DFT results

Calculations on Al2W2Ti [P4/mbm, no. 127] with r2SCAN yield a unit cell volume of 153.9 Å³ and a number of formula units Z of 2.
Calculations on SnZn2Cd [F-43m, no. 216] with PBEsol yield a unit cell volume of 317.0 Å³ and a number of atoms in the cell of 16.